First-principles data

SrCaAgTe3 [Cmcm]; r²SCAN+rVV10; width of hyperbolic range: 0.00 eV; mean interband ε2 from 800 to 2500 nm: 9.4
MgZr2Rh [P4mm]; r2SCAN meta-GGA; width of hyperbolic range: 0.00 eV; mean interband ε2 from 800 to 2500 nm: 43
TaNb2W [P2/m]; r2SCAN meta-GGA; width of hyperbolic range: 0.00 eV; mean interband ε2 from 800 to 2500 nm: 23
Sc2Pt2Sn [P4/mbm]; r2SCAN meta-GGA; width of hyperbolic range: 0.00 eV; mean interband ε2 from 800 to 2500 nm: 39